DFT results

When CdMgRb₂F₆ (space group Fm3̄m) is calculated with PBEsol, the cell volume V (40 atoms) is 603.1 Å³ and the volume per atom is 15.08 Å³. When VWS₃Se (space group P3m1) is calculated with PBE+D3(BJ), the unit-cell volume (Z = 1) is 105.2 Å³ and the volume per atom is 17.53 Å³. When Fe2Au4Pd3 (space group C2/m) is calculated with r2SCAN+rVV10, the conventional cell volume is 276.5 Å³ and the number of formula units Z is 2. We ran r2SCAN+rVV10 on GaNi₆Ta (space group P4/mmm) and found that its unit cell volume is 91.15 Å³, its number of formula units Z is 1 and its volume per atom is 11.39 Å³. We ran r2SCAN on CaZn2Se3 (space group P3m1) and found that its conventional cell volume is 158.1 Å³ and its number of atoms in the cell is 6. We ran PBEsol on Ca₄Se₃S (space group Pm3̄m) and found that its conventional cell volume is 197.1 Å³ and its number of formula units Z is 1. We ran r2SCAN on Sc₂S₃O₉ (space group P6₃/m) and found that its conventional cell volume is 428.4 Å³ and its number of formula units Z is 2. We ran r2SCAN+U on MgCoTi(PO4)3 (space group R3c) and found that its volume of the unit cell (hexagonal axes, Z = 6) is 1286 Å³. When Ca₂K₂AsSb (space group P4mm) is calculated with PET-OMAD-S (machine-learned potential), the volume of the conventional unit cell is 210.9 Å³ and the number of formula units Z is 1. We ran r2SCAN+U on Sn₂CoO₅ (space group Cmcm) and found that its conventional cell volume (32 atoms) is 417.9 Å³. We ran r2SCAN on Ti₂BiLiO₆ (space group P4mm) and found that its volume of the conventional unit cell (10 atoms) is 126.9 Å³. When ordered Zr₂Te₂.₅S₀.₅ (space group C2/m) is calculated with r2SCAN, the volume of the conventional unit cell is 536.3 Å³ and the number of atoms in the cell is 20.